First-principles data

monoclinic LiBaMnS<sub>3</sub> [P2<sub>1</sub>/m, No. 11] was studied in r²SCAN, where its principal component of the electric field gradient at the lithium site equals -0.058 ×10²¹ V/m², its η<sub>Q</sub>(Li) equals 0.76, its Li NQCC (absolute value) equals 0.056 MHz, its highest pure quadrupole resonance frequency of lithium equals 0.031 MHz, its principal component of the electric field gradient at the barium site equals 10.6 ×10²¹ V/m² and its η<sub>Q</sub>(Ba) equals 0.12.

Mg3In2Sn [Cmmm] was studied in r²SCAN, where its principal component of the electric field gradient at the indium site equals -1.35 ×10²¹ V/m², its η<sub>Q</sub>(In) equals 0.39, its In NQCC (absolute value) equals 25.3 MHz, its highest pure quadrupole resonance frequency of indium equals 4.16 MHz, its principal component of the electric field gradient at the tin site equals 6.11 ×10²¹ V/m² and its η<sub>Q</sub>(Sn) equals 0.37.